DFT results

Mg2Pt3O8 in C2/m, no. 12, T = 300 K; r2SCAN meta-GGA; median speed (heat carriers along the worst direction) 2.1 km/s; median lifetime (heat carriers along the worst direction) 68 ps
RbLuO2 in R-3m, no. 166, T = 300 K; r2SCAN meta-GGA; median speed (heat carriers along the best direction) 1.9 km/s; median lifetime (heat carriers along the best direction) 9.1 ps
NdBi2O4Br in P4/mmm, at 600 K; r2SCAN meta-GGA; median speed (heat carriers along the best direction) 1.9 km/s; median lifetime (heat carriers along the best direction) 6.1 ps
CaNi2O3(O2) in Pmmn, at 600 K; r2SCAN+U; median speed (heat carriers along the best direction) 3.3 km/s; median lifetime (heat carriers along the best direction) 11 ps
NiMn4O8 in C2/m, no. 12, T = 300 K; r2SCAN+U; median speed (heat carriers along the best direction) 4.1 km/s; median lifetime (heat carriers along the best direction) 8.4 ps